Computed values

Q: What does TASK give for Mg4Sn3 (Immm) (+5.4% shear strain between [100] and [010])?
A: The density of states within about 0.2 eV of the Fermi level is 0.322 states/eV per atom.